Calculated properties

compound; system; theory; remark; result
amorphous Ta59Ge41 oxide; -; DFT (r2SCAN); a learned potential made the glass; static dielectric constant ε0 12.895
Sc2Se3; nanosheet, two monolayers in the same orientation, selenium above scandium; rev-vdW-DF2; -; ionization potential (IP) 6.4 eV